## Cd5HgS5Te (P3m1, No. 156), pressurized to 4 GPa
PBE0 results
remark: doubtful: the result may owe much to the strain of another method's geometry
theoretical lowest direct band-gap energy E_dir: 1.106 eV